DFT results

Formula & Space group & Theory & Result \\
\hline
AgCuAl2O4 & P-6m2, No. 187 & PBEsol & unit cell volume (Z = 1) 83.55 Å³; volume per atom 10.44 Å³ \\
Sc6O5 & C2/m, No. 12 & r2SCAN & unit cell volume (22 atoms) 266.0 Å³ \\
Al4CuCaAs2 & R-3m, No. 166 & r2SCAN & unit cell volume (hexagonal axes) 462.7 Å³; number of formula units Z 3 \\
Bi2Na2Te3Se & Imm2, No. 44 & PBE & unit cell volume 510.5 Å³; number of formula units Z 2 \\
TiSiOF6 & P2_1, No. 4 & r2SCAN+rVV10 & unit cell volume (36 atoms) 446.4 Å³ \\
TiS5 & Cmcm, No. 63 & MACE-MPA-0+D3(BJ) (machine-learned potential) & unit cell volume 492.0 Å³; number of atoms in the cell 24; volume per atom 20.50 Å³ \\
Mo3WS4Se4 & P3m1, No. 156 & PET-OMat-S+D3(BJ) (machine-learned potential) & unit cell volume (12 atoms) 223.8 Å³ \\
Al2TeS4 & C2/m, No. 12 & HSE06+D3 & unit cell volume 339.6 Å³; number of atoms in the cell 14 \\
FeRb2Se2O6 & R-3m, No. 166 & r2SCAN & unit cell volume (hexagonal axes) 529.0 Å³; number of formula units Z 3 \\
Cs3SeO4F & P-43m, No. 215 & PBEsol & unit cell volume 217.3 Å³; number of atoms in the cell 9 \\
Al4Ga4TeSe7 & P3m1, No. 156 & r2SCAN+D3(BJ) & unit cell volume (16 atoms) 406.7 Å³ \\
gadolinia & Pnma, No. 62 & PBE & unit cell volume 275.4 Å³; number of atoms in the cell 20 \\